DFT results

Crystal	Symmetry	Method	Result
cubic InSnSb (indium tin antimonide)	No. 216	rMS-RPBEl	unit cell volume 384.3 Å³; number of formula units Z 4
La3Ni2Ge2	Immm	HSE03+SOC	unit cell volume 332.2 Å³; number of formula units Z 2
tetragonal Fe2CoNi2 intermetallic	No. 107	MACE-MPA-0 (machine-learned potential)	unit cell volume (10 atoms) 113.5 Å³
MgMnNi4	F-43m	r²SCAN	unit cell volume 297.4 Å³; number of formula units Z 4
orthorhombic SrCaMgPBi	No. 36	HSE	unit cell volume 586.9 Å³; number of atoms in the cell 20
Sc37Si30S7	Cmmm	r²SCAN	unit cell volume (148 atoms) 2671 Å³
orthorhombic LaYPdPt intermetallic	No. 38	r²SCAN	unit cell volume (8 atoms) 190.1 Å³
double perovskite IrZnLa2O6	-	r²SCAN+D3(BJ)	unit cell volume 249.5 Å³; number of atoms in the cell 20
tetragonal RbCuC2 (rubidium copper carbide)	No. 131	MS1	unit cell volume (Z = 2) 208.1 Å³
BeAg2TiSe4	I-42m	r²SCAN	unit cell volume 374.3 Å³; number of atoms in the cell 16
hexagonal Ru3Ir intermetallic	No. 187	GGA-PBEsol	unit cell volume 53.99 Å³; number of atoms in the cell 4; volume per atom 13.50 Å³
trigonal Al2Rb2Sb2O7	No. 164	r²SCAN	unit cell volume (Z = 1) 235.2 Å³